According to r2SCAN+rVV10, C₂₂H₁₆O [#2] has a volume of the conventional unit cell of 720.7 Å³ and a number of formula units Z of 2.
According to PBE+D3(BJ), TaPtS4 [P2/m] has a unit cell volume (Z = 1) of 114.5 Å³.
According to DFT (LDA), BaWO4 [I41/amd] has a volume of the conventional unit cell (24 atoms) of 437.5 Å³.
At the DFT-r2SCAN level, LaAlF₆ [#148] (remark: doubtful: the cell's symmetry or starting geometry may have kept it from a lower structure) shows a unit cell volume (hexagonal axes, Z = 3) of 425.9 Å³ and a volume per atom of 17.74 Å³.
According to MACE-MPA-0 (machine-learned potential), La₂Ti₂O₅Se [#123] has a cell volume V (Z = 1) of 147.5 Å³.
According to rev-vdW-DF2, anatase hafnia has a volume of the conventional unit cell (Z = 4) of 165.9 Å³ and a volume per atom of 13.82 Å³.
At the DFT-PBEsol level, CoFe [#166] shows a unit-cell volume (hexagonal axes) of 64.49 Å³, a number of formula units Z of 3 and a volume per atom of 10.75 Å³.
At the DFT-r2SCAN level, CdMg₃Zn₄Se₈ [#156] shows a unit-cell volume of 396.2 Å³ and a number of formula units Z of 1.
At the DFT (LDA) level, ordered Mg₀.₄Zn₀.₆O [#166] shows a unit cell volume (hexagonal axes) of 276.5 Å³, a number of atoms in the cell of 30 and a volume per atom of 9.215 Å³.
According to r2SCAN+U+rVV10, KCoVO₄ [#148] has a unit cell volume (hexagonal axes) of 631.7 Å³, a number of formula units Z of 6 and a volume per atom of 15.04 Å³.
At the DFT-PBEsol level, In3AuAl3Ge2 [P-62m] shows a unit cell volume of 177.7 Å³, a number of formula units Z of 1 and a volume per atom of 19.74 Å³.
At the r2SCAN+D3(BJ) level, Na₆CdBr₈ [#225] shows a volume of the unit cell of 1615 Å³ and a number of formula units Z of 4.
At the r2SCAN+rVV10 level, Tl₂BiCuCl₆ [#107] shows a volume of the conventional unit cell of 540.8 Å³ and a number of atoms in the cell of 20.
According to DFT-HSE06, Cs2Sn3I8 [C2/m] has a conventional cell volume (26 atoms) of 1370 Å³.
At the DFT-PBE level, ZnHfO₃ [#161] shows a volume of the conventional unit cell (hexagonal axes, Z = 6) of 353.6 Å³.
At the DFT-r2SCAN level, MgGaI₃ [#62] shows a unit-cell volume (20 atoms) of 727.4 Å³ and a volume per atom of 36.37 Å³.